| Compound | Symmetry | Theory | Result |
|---|---|---|---|
| As2 Mg4 O1 | R-3, rhombohedral | r²SCAN+rVV10 | unit cell volume (hexagonal axes) 2548 Å³; number of atoms in the cell 126 |
| Cd2YSbO6 | R3 | vdW-DF-cx | unit cell volume (hexagonal axes) 401.6 Å³; number of formula units Z 3 |
| Nb5 Ta1 Te6 | P-62m, hexagonal | r²SCAN | unit cell volume 259.5 Å³; number of atoms in the cell 12 |
| Ga7 Mn5 Pr1 | Cm, monoclinic | GGA-PBE | unit cell volume 404.6 Å³; number of atoms in the cell 26 |
| Na2Li2BaTe3 | P4mm | r²SCAN | unit cell volume 237.8 Å³; number of formula units Z 1; volume per atom 29.73 Å³ |
| Br3 Mn1 | R3, rhombohedral | r²SCAN+U+rVV10 | unit cell volume (hexagonal axes) 658.3 Å³; number of formula units Z 6 |
| Ta3Nb3Mo2 | R-3m | GGA-PBEsol | unit cell volume (hexagonal axes, 24 atoms) 405.9 Å³; volume per atom 16.91 Å³ |
| Ge1 S1 | Fm-3m, cubic | rVV10 | unit cell volume (8 atoms) 167.1 Å³ |
| Ca3 Mg1 | P63/mmc, hexagonal | r²SCAN | unit cell volume 294.3 Å³; number of atoms in the cell 8 |
| Nb6MnPd | Pm-3 | r²SCAN | unit cell volume 137.7 Å³; number of formula units Z 1 |
| β-quartz GeO2 | - | PET-OMAD-S (machine-learned potential) | unit cell volume 147.8 Å³; number of formula units Z 3 |
| Ga1 Sb1 | - | LDA | unit cell volume 220.8 Å³; number of atoms in the cell 8 |
| Br1 H1 Se1 Sr1 | P63mc, hexagonal | AM05 | unit cell volume 223.5 Å³; number of atoms in the cell 8; volume per atom 27.94 Å³ |
| Al1 Ti2 V3 | Amm2, orthorhombic | PET-MAD-S 1.6 (machine-learned potential) | unit cell volume (12 atoms) 179.2 Å³; volume per atom 14.93 Å³ |
| Nb2 Pd1 S1 Se5 | Cm, monoclinic | r²SCAN+D3(BJ) | unit cell volume 389.4 Å³; number of formula units Z 2 |
| Cu1 Mo1 O4 | P-1, triclinic | r²SCAN+U | unit cell volume (Z = 4) 306.5 Å³ |